Simulation summary

Within GGA-PBEsol, MgGaAlO4 [Imma] (on the lattice of MgInAlO4) is found to have a lowest optical phonon frequency at Γ (imaginary shown as negative) of 138.0 1/cm.

HfTi<sub>3</sub>Al<sub>2</sub> [P-3m1, trigonal] was studied in r²SCAN, where its elastic constant C<sub>11</sub> equals 230 GPa, its elastic constant C<sub>12</sub> equals 95.0 GPa, its elastic constant C<sub>13</sub> equals 54.3 GPa, its elastic constant C<sub>33</sub> equals 219 GPa, its elastic constant C<sub>44</sub> equals 76.6 GPa and its elastic constant C<sub>14</sub> equals 2.6 GPa.

Within GGA-PBEsol, Zn4S3Se [P3m1] (remark: without LO-TO splitting) is found to have a highest phonon wavenumber at q = 0 (without LO–TO splitting) of 334 1/cm.

Within r²SCAN, NdNiP [P6<sub>3</sub>/mmc, hexagonal] is found to have an EPC constant λ of 0.42, a percentage of the electron-phonon coupling constant λ from the three lowest branches of 17 %, a superconducting transition temperature neglecting 4f magnetic moments of 0.40 K, a superconducting critical temperature T<sub>c</sub> in anisotropic theory with 4f magnetism ignored of 0.55 K, a McMillan estimate of T<sub>c</sub> with the 4f electrons treated as non-magnetic of 0.48 K and an Allen-Dynes superconducting critical temperature in the absence of 4f moments of 0.48 K.

NbRuRhAu [Pmmm, orthorhombic] was studied in r²SCAN, where its EFG V<sub>zz</sub> (Nb) equals -1.16 ×10²¹ V/m², its Nb-site field-gradient asymmetry parameter equals 0.71, its Nb quadrupolar coupling magnitude equals 8.94 MHz, its highest nuclear quadrupole resonance frequency of niobium equals 1.43 MHz, its EFG V<sub>zz</sub> (Ru) equals -4.29 ×10²¹ V/m² and its Ru-site field-gradient asymmetry parameter equals 0.62.

A Si dopant on a Ti site in baddeleyite-type titanium dioxide [P2<sub>1</sub>/c, monoclinic] was studied in r²SCAN with HSE06 band edges, where its emission FWHM at 300 K for electron capture in charge state +1 equals 0.54 eV.

Na<sub>5</sub>PbO<sub>5</sub> [C2/m, monoclinic] was studied in r²SCAN, where its formation energy equals -1.3 eV per atom.

HfTiPt<sub>2</sub> [Amm2, orthorhombic] was studied in r²SCAN, where its Hf 5d orbital occupancy per atom equals 3.0, its centre of gravity of the occupied Hf 5d states with respect to the Fermi energy equals -3.15 eV, its Ti 3d orbital occupancy per atom equals 2.8, its centre of gravity of the occupied Ti 3d states with respect to the Fermi energy equals -2.18 eV, its Pt 5d orbital occupancy per atom equals 8.9 and its centre of gravity of the occupied Pt 5d states with respect to the Fermi energy equals -4.17 eV.

A La dopant on a Ba site in Ba<sub>3</sub>Bi<sub>2</sub>(PO<sub>4</sub>)<sub>4</sub> [C2/c, monoclinic] (on the 4e position, fractional coordinates 0, 0.05, 0.25) was studied in r²SCAN with HSE06 band edges, where its PL band width W(300 K) for hole capture by the 0 state equals 0.76 eV.

Within MACE-MPA-0 (machine-learned potential), SrPbS<sub>2</sub>O<sub>8</sub> [P-3m1, trigonal] (lattice fixed to that of SrCaS<sub>2</sub>O<sub>8</sub>) is found to have a lowest optical phonon frequency at Γ (imaginary shown as negative) of -78.33 1/cm.

SrPd6Pt6 [Immm] was studied in r²SCAN, where its Re ε<sub>r</sub> at 633 nm wavelength equals -12 and its ε″(633 nm) equals 18.

InAl<sub>4</sub>P<sub>3</sub>As<sub>2</sub> [R3m, rhombohedral] (pressurized to 4.5 GPa) was studied in DD-r²SCANH, where its calculated bandgap equals 2.0 eV.

CuMgVO<sub>4</sub> [Cmcm, orthorhombic] was studied in r²SCAN + SOC (remark: The undoped crystal's own electrons and holes change the coefficient by 10 μV/K or more up to 10¹⁸ per cm³ at 900 K, and the second set's often at heavier doping and lower temperature too. Those values hang on the gap, and on giving electrons and holes the same relaxation time. r2SCAN usually makes a gap too narrow. HSE06 gives these bands a gap of 2.62 eV), where its thermopower S (undoped, a direction, 600 K) equals 468 uV/K, its thermopower S (undoped, a direction, 900 K) equals 408 uV/K, its intrinsic b-axis thermopower at 600 K equals 1043 uV/K, its intrinsic b-axis thermopower at 900 K equals 752 uV/K, its Seebeck coefficient along c at zero doping and T = 600 K equals 51 uV/K and its Seebeck coefficient along c at zero doping and T = 900 K equals -9 uV/K.

GdAuIn [P-62m, hexagonal] was studied in r²SCAN, where its maximum spin moment within an atomic sphere equals 7.13 μB.

Within r²SCAN, LaTh2Si6 [P6/mmm] is found to have a mass density of 6.85 g/cm3, a formation energy ΔE<sub>cp</sub> relative to the most competing phases of 16 meV/atom, a crystal binding energy relative to isolated atoms of 5.51 eV per atom and a density of states at the Fermi level of 0.47 per eV per atom.

Within PET-OMat-S (machine-learned potential), Mn<sub>3</sub>CdN [Pm-3m, cubic] (remark: not the ground state) is found to have a formation energy of -0.1 eV per atom.